We ran r²SCAN with HSE06 band edges on Te on As's site in Cd2SiAs4 in Pnma (site 4c at 0.1 0.25 0.96, in the growth that favours it most) (remark: further charges may be stable) and found that its defect formation enthalpy with the Fermi energy at midgap is 1.11 eV.
When a Te-site vacancy (V_Te) in Bi4SiTe7 in P-3m1 (growth environment most conducive to this defect, lattice site 2c (0, 0, 0.22)) is calculated with r²SCAN+rVV10 with HSE06 band edges (remark: further charges may be stable; By its imaginary polar vibration the perfect crystal would distort at 0 K, and these numbers are for the undistorted form), the defect formation enthalpy with the Fermi energy at midgap is 1.09 eV.
When a substitutional Cd impurity at the K site (Cd_K) in B1 KH (Δμ from equilibrium with the host's decomposition products) is calculated with r²SCAN with HSE06 band edges (remark: further charges may be stable), the defect formation enthalpy with the Fermi energy at midgap is 1.39 eV.
We ran r²SCAN with HSE06 band edges on a substitutional Mg impurity at the In site (Mg_In) in hexagonal GaInO3 (at the chemical potential limit most favorable to the defect) and found that its defect formation enthalpy with the Fermi energy at midgap is 1.58 eV.
We ran r²SCAN+rVV10 with HSE06 band edges on a substitutional Br impurity at the Se site (Br_Se) in CsAsSe2 in Pbca (growth environment most conducive to this defect, lattice site 8c (0.14, 0.03, 0.42)) and found that its defect formation enthalpy with the Fermi energy at midgap is 1.41 eV.
We ran r²SCAN+rVV10 with HSE06 band edges on a substitutional Te impurity at the Sb site (Te_Sb) in cubic K2CsSb (at the chemical potential limit most favorable to the defect) (remark: further charges may be stable) and found that its defect formation enthalpy with the Fermi energy at midgap is 0.25 eV.
We ran r²SCAN+rVV10 with HSE06 band edges on a substitutional Ge impurity at the P site (Ge_P) in In4AsP3 in Amm2 (2b position, fractional coordinates 0.5, 0, 0.37, optimal growth conditions for forming the defect) and found that its defect formation enthalpy with the Fermi energy at midgap is 0.69 eV.
We ran r²SCAN+rVV10 with HSE06 band edges on a substitutional Zn impurity at the In site (Zn_In) in In2Se3 in Imm2 (at the chemical potential limit most favorable to the defect) (remark: further charges may be stable) and found that its defect formation enthalpy with the Fermi energy at midgap is 0.59 eV.
We ran r²SCAN+rVV10 with HSE06 band edges on antisite Ag on the Ba sublattice (Ag_Ba) in AgBaAs in P6_3/mmc (at the chemical potential limit most favorable to the defect) and found that its defect formation enthalpy with the Fermi energy at midgap is 0.79 eV.
We ran r²SCAN+rVV10 with HSE06 band edges on H in an interstitial position (H_i) in Al4SbAs3 in P-43m (at the chemical potential limit most favorable to the defect) and found that its defect formation enthalpy with the Fermi energy at midgap is 1.77 eV.
When antisite Cd on the Se sublattice (Cd_Se) in BeCdSe2 in Pna2_1 (4a site (0.05, 0.6, 0.66), most favorable growth conditions for the defect) is calculated with r²SCAN with HSE06 band edges, the defect formation enthalpy with the Fermi energy at midgap is 2.34 eV.
When interstitial H in MgSeO4 in Pnma (in equilibrium with the phases into which the crystal would decompose) is calculated with r²SCAN with HSE06 band edges, the defect formation enthalpy with the Fermi energy at midgap is 1.15 eV.
We ran r²SCAN with HSE06 band edges on an O self-interstitial (O_i) in V2Ca2O7 in C2/m (at the chemical potential limit most favorable to the defect) and found that its defect formation enthalpy with the Fermi energy at midgap is 2.19 eV.
When a substitutional Mg impurity at the Y site (Mg_Y) in CuYCaTeSe2 in Cmcm (at the chemical potential limit most favorable to the defect) is calculated with r²SCAN+rVV10 with HSE06 band edges, the defect formation enthalpy with the Fermi energy at midgap is 0.46 eV.
When a substitutional Al impurity at the Si site (Al_Si) in MgSiO3 in Pbca (growth environment most conducive to this defect, lattice site 8c (0.2, 0.03, 0.84)) is calculated with r²SCAN with HSE06 band edges, the defect formation enthalpy with the Fermi energy at midgap is 0.05 eV.
When interstitial H in Na3Cd2AsO6 in C2/m (in the growth that favours it most) is calculated with r²SCAN with HSE06 band edges (remark: further charges may be stable), the defect formation enthalpy with the Fermi energy at midgap is 0.40 eV.